Within r²SCAN, LuAgSe$_{2}$ [No. 164] is found to have a volume of 23.2 Å³ per atom.
Zn substituting for Mg (14-fold site) in Ca2Mg3Y [P4/mmm] (1 in 12) was studied in r2SCAN+SOC, where its substitution energy equals -0.31 eV.